First-principles data

Ti2Ta4Nb (space group P-1)
functional: r2SCAN meta-GGA
absorption of a small sphere in water (400 to 700 nm): 17 μm²/μm³
absorption of a small sphere in water (700 to 1350 nm): 4.0 μm²/μm³

La$_{2}$Cu$_{3}$Ge (space group Fmmm)
functional: r2SCAN meta-GGA
absorption of a small sphere in water (400 to 700 nm): 23 μm²/μm³
absorption of a small sphere in water (700 to 1350 nm): 6.0 μm²/μm³

Ni$_{6}$RhIr (space group P$\bar{6}$m2)
functional: r2SCAN meta-GGA
absorption of a small sphere in water (400 to 700 nm): 11 μm²/μm³
absorption of a small sphere in water (700 to 1350 nm): 3.0 μm²/μm³

CaCrCuAs$_{2}$ (space group I$\bar{4}$m2)
functional: r2SCAN meta-GGA
absorption of a small sphere in water (400 to 700 nm): 13 μm²/μm³
absorption of a small sphere in water (700 to 1350 nm): 10 μm²/μm³

V$_{5}$Cr$_{4}$Mn (space group P4/mmm)
functional: r2SCAN meta-GGA
absorption of a small sphere in water (400 to 700 nm): 6.8 μm²/μm³
absorption of a small sphere in water (700 to 1350 nm): 6.2 μm²/μm³

LaTiTaGe$_{2}$ (space group I$\bar{4}$m2)
functional: r2SCAN meta-GGA
absorption of a small sphere in water (400 to 700 nm): 14 μm²/μm³
absorption of a small sphere in water (700 to 1350 nm): 5.2 μm²/μm³

SrAuO2 (space group Pmma)
functional: r2SCAN meta-GGA
absorption of a small sphere in water (400 to 700 nm): 26 μm²/μm³
absorption of a small sphere in water (700 to 1350 nm): 0.42 μm²/μm³

Ba2AlS4 (space group P21/m)
functional: r2SCAN+rVV10
absorption of a small sphere in water (400 to 700 nm): 13 μm²/μm³
absorption of a small sphere in water (700 to 1350 nm): 6.9 μm²/μm³

Mg$_{5}$Ag$_{3}$ (space group I4/mmm)
functional: r2SCAN meta-GGA
absorption of a small sphere in water (400 to 700 nm): 10 μm²/μm³
absorption of a small sphere in water (700 to 1350 nm): 4.0 μm²/μm³

Ta$_{2}$IrSe$_{6}$ (space group C2/m)
functional: r2SCAN+rVV10
absorption of a small sphere in water (400 to 700 nm): 6.9 μm²/μm³
absorption of a small sphere in water (700 to 1350 nm): 4.1 μm²/μm³

LaNiSi (space group I4$_{1}$md)
functional: r2SCAN meta-GGA
absorption of a small sphere in water (400 to 700 nm): 20 μm²/μm³
absorption of a small sphere in water (700 to 1350 nm): 6.1 μm²/μm³

La2Ag2Au (space group Amm2)
functional: r2SCAN meta-GGA
absorption of a small sphere in water (400 to 700 nm): 30 μm²/μm³
absorption of a small sphere in water (700 to 1350 nm): 5.0 μm²/μm³

La$_{2}$Ni$_{6}$AlSi (space group C2/m)
functional: r2SCAN meta-GGA
absorption of a small sphere in water (400 to 700 nm): 19 μm²/μm³
absorption of a small sphere in water (700 to 1350 nm): 4.3 μm²/μm³

NaCdGe (space group Imm2)
functional: r2SCAN meta-GGA
absorption of a small sphere in water (400 to 700 nm): 9.5 μm²/μm³
absorption of a small sphere in water (700 to 1350 nm): 5.0 μm²/μm³

La5Zn4Ge (space group P4/mmm)
functional: r2SCAN meta-GGA
absorption of a small sphere in water (400 to 700 nm): 19 μm²/μm³
absorption of a small sphere in water (700 to 1350 nm): 5.1 μm²/μm³

ThCu$_{2}$In (space group P6$_{3}$/mmc)
functional: r2SCAN meta-GGA
absorption of a small sphere in water (400 to 700 nm): 18 μm²/μm³
absorption of a small sphere in water (700 to 1350 nm): 3.9 μm²/μm³

Pd$_{2}$Pt$_{3}$Ag (space group P$\bar{3}$m1)
functional: r2SCAN meta-GGA
absorption of a small sphere in water (400 to 700 nm): 15 μm²/μm³
absorption of a small sphere in water (700 to 1350 nm): 2.6 μm²/μm³

Zr$_{7}$Ir$_{3}$ (space group P6$_{3}$mc)
functional: r2SCAN meta-GGA
absorption of a small sphere in water (400 to 700 nm): 14 μm²/μm³
absorption of a small sphere in water (700 to 1350 nm): 4.4 μm²/μm³

Nb$_{6}$MnSn (space group Pm$\bar{3}$)
functional: r2SCAN meta-GGA
absorption of a small sphere in water (400 to 700 nm): 13 μm²/μm³
absorption of a small sphere in water (700 to 1350 nm): 3.0 μm²/μm³

Ba$_{2}$AgIn$_{3}$Ga$_{4}$ (space group P$\bar{4}$m2)
functional: r2SCAN meta-GGA
absorption of a small sphere in water (400 to 700 nm): 14 μm²/μm³
absorption of a small sphere in water (700 to 1350 nm): 6.0 μm²/μm³

Ca$_{5}$Mg$_{4}$In (space group P4/mmm)
functional: r2SCAN meta-GGA
absorption of a small sphere in water (400 to 700 nm): 32 μm²/μm³
absorption of a small sphere in water (700 to 1350 nm): 7.5 μm²/μm³

Sc$_{4}$RhGa$_{3}$ (space group Pmm2)
functional: r2SCAN meta-GGA
absorption of a small sphere in water (400 to 700 nm): 19 μm²/μm³
absorption of a small sphere in water (700 to 1350 nm): 5.7 μm²/μm³

BaCaAgZn (space group F-43m)
functional: r2SCAN meta-GGA
absorption of a small sphere in water (400 to 700 nm): 30 μm²/μm³
absorption of a small sphere in water (700 to 1350 nm): 9.9 μm²/μm³

ZrCuGeP (space group P4/nmm)
functional: r2SCAN meta-GGA
absorption of a small sphere in water (400 to 700 nm): 11 μm²/μm³
absorption of a small sphere in water (700 to 1350 nm): 4.6 μm²/μm³